First-principles data

Crystal & Symmetry & Theory & Unit cell volume (Z = 1) [Å³] \\
\hline
Th2NSbO & P3m1 & SevenNet-0 (machine-learned potential) & 110.0 \\